1. Sn2Zn2Sr (100) [P21/m], slab thickness = 4.7 Å: r2SCAN meta-GGA avg. NN distance rNN 2.834 Å, extent of the slab's atomic coordinates along the surface normal 2.683 Å, separation of the closest pair of atoms 2.679 Å
2. PbPd5As [P4/mmm], in the Pd5PbP lattice: r2SCAN meta-GGA avg. NN distance rNN 2.571 Å, average of the 8 shortest interatomic distances from the As site 2.475 Å
3. CoNi3Cu2 [P4mm], (110) surface, 7.0 Å film: r2SCAN meta-GGA avg. NN distance rNN 2.408 Å, extent of the slab's atomic coordinates along the surface normal 5.267 Å, separation of the closest pair of atoms 2.359 Å
4. NbMg4PN6 [Cm], in the Mg4AsPN6 lattice: r2SCAN meta-GGA avg. NN distance rNN 1.830 Å, average of the 4 shortest interatomic distances from the Nb site 1.926 Å